* MgAuSb (space group F-43m): r2SCAN ρph(300 K) along the best-conducting direction (r2SCAN) 26.98 uOhm cm, r2SCAN electrical resistivity anisotropy ratio (max/min) 1.00, phonon-limited resistivity at 77 K from the Ziman formula (r2SCAN) 5.14 uOhm cm, temperature coefficient of the phonon-limited resistivity at 300 K in r2SCAN 0.351 % per K, electron transport lifetime τtr at 300 K (Drude model, r2SCAN) 29.0 fs, r2SCAN plasma frequency 2.50 eV
* Zn3Al (space group P4/mmm): r2SCAN ρph(300 K) along the best-conducting direction (r2SCAN) 4.24 uOhm cm, r2SCAN electrical resistivity anisotropy ratio (max/min) 1.10, phonon-limited resistivity at 77 K from the Ziman formula (r2SCAN) 0.80 uOhm cm, temperature coefficient of the phonon-limited resistivity at 300 K in r2SCAN 0.355 % per K, electron transport lifetime τtr at 300 K (Drude model, r2SCAN) 8.5 fs, r2SCAN plasma frequency 11.46 eV